Calculated properties

Crystal	Symmetry	Theory	Remark	Result
Nb2HfSi2C5	P3m1	SevenNet-0 (machine-learned potential)	-	unit cell volume 129.9 Å³; number of atoms in the cell 10
TiSi39C40	Cm	hybrid DFT (HSE06)	-	unit cell volume 1654 Å³; number of atoms in the cell 160
rock-salt BaTe	Fm-3m	DFT (LDA)	-	unit cell volume 325.0 Å³; number of formula units Z 4
UBa2Rb3O6	C2/m	r²SCAN+U	-	unit cell volume (24 atoms) 491.0 Å³; volume per atom 20.46 Å³
Fe8ScLuB2	P6/mmm	DFT (r2SCAN)	-	unit cell volume (Z = 1) 150.4 Å³; volume per atom 12.53 Å³
AgInSe	Cmcm	PET-MAD-S 1.6 (machine-learned potential)	doubtful: it relaxed to a cell whose proportions differ from the given one's by over 8%	unit cell volume 299.7 Å³; number of atoms in the cell 12
CdGe2O2Cl2	C2/m	r²SCAN+rVV10	-	unit cell volume (14 atoms) 266.6 Å³; volume per atom 19.05 Å³
YHfSn	P4/nmm	DFT (r2SCAN)	-	unit cell volume 155.0 Å³; number of formula units Z 2; volume per atom 25.83 Å³
ZrPtNi2Si4	Pm	DFT (r2SCAN)	-	unit cell volume (8 atoms) 116.4 Å³
Y3Rh	Pnma	PET-OMAD-S (machine-learned potential)	-	unit cell volume 414.8 Å³; number of atoms in the cell 16
Ni8O9	R-3m	r²SCAN+U+rVV10	-	unit cell volume (hexagonal axes, Z = 3) 464.6 Å³
rock salt NbC	-	DFT (PBE)	-	unit cell volume (Z = 4) 91.50 Å³
GaCs2H4F	P4/mmm	r²SCAN+D3(BJ)	-	unit cell volume 160.1 Å³; number of atoms in the cell 8
FeGaAs2O8	P3221	r²SCAN+U	-	unit cell volume (36 atoms) 511.9 Å³; volume per atom 14.22 Å³
AgY2Te	Cmcm	r²SCAN+rVV10	-	unit cell volume (16 atoms) 429.4 Å³
AlIn4Sb3P2	Cm	PET-OMAD-S (machine-learned potential)	-	unit cell volume 588.0 Å³; number of formula units Z 2; volume per atom 29.40 Å³
monticellite (CaMgSiO4)	Pnma	revTPSS	-	unit cell volume (Z = 4) 344.1 Å³
Bi2NbHf	P4/nmm	r²SCAN+D4	-	unit cell volume (Z = 2) 209.0 Å³; volume per atom 26.12 Å³
Al2Ti4CN	P-3m1	PET-MAD-S 1.6 (machine-learned potential)	-	unit cell volume (Z = 1) 108.2 Å³
ordered MgS0.8Se0.2	R3m	DFT (PBE)	-	unit cell volume (hexagonal axes) 713.5 Å³; number of atoms in the cell 30; volume per atom 23.78 Å³
NaEuS2O8	P21/m	DFT (r2SCAN)	-	unit cell volume (24 atoms) 313.4 Å³
ReNbTa2	Fm-3m	SevenNet-0 (machine-learned potential)	-	unit cell volume (16 atoms) 274.8 Å³
Mn2LaBaO5	P4/mmm	r²SCAN+U	-	unit cell volume (9 atoms) 124.6 Å³; volume per atom 13.84 Å³
Eu2HF3	Pmn21	DFT (r2SCAN)	-	unit cell volume 176.5 Å³; number of formula units Z 2
zinc blende CdTe	F-43m	r²SCAN+rVV10	-	unit cell volume (Z = 4) 277.8 Å³
Mg2PH	R-3m	PET-OMat-S (machine-learned potential)	doubtful: it relaxed to a cell whose proportions differ from the given one's by over 8%	unit cell volume (hexagonal axes) 184.0 Å³; number of atoms in the cell 12
Al2CuNiPt2	R3m	r²SCAN+rVV10	-	unit cell volume (hexagonal axes) 287.1 Å³; number of formula units Z 3; volume per atom 15.95 Å³
Ga7In8SbP16	R3m	r²SCANh	-	unit cell volume (hexagonal axes, 96 atoms) 2240 Å³; volume per atom 23.33 Å³
Nb2HfC3	C2/m	DFT (r2SCAN)	-	unit cell volume (Z = 4) 278.9 Å³
TiRh3	Pm-3m	DFT (LDA)	-	unit cell volume (4 atoms) 53.83 Å³; volume per atom 13.46 Å³
PdHf2Ge2	P4/mbm	r²SCAN+SOC	-	unit cell volume 173.6 Å³; number of formula units Z 2
B2AsN	P-4m2	HISS	-	unit cell volume 37.19 Å³; number of formula units Z 1